{"compound": "A15 niobium stannide", "method": "isotropic Eliashberg theory in r2SCAN", "superconducting critical temperature T_c (isotropic Migdal–Eliashberg, r2SCAN) [K]": 22.3, "experimental value": "superconducting temperature = 18 K (A-15, resistance)"}